Compound	Symmetry	Method	Color coordinate L*	CIE a*	Color parameter b*	Chroma C*
TiMnNiAl	F-43m	r2SCAN	75	12	-1	12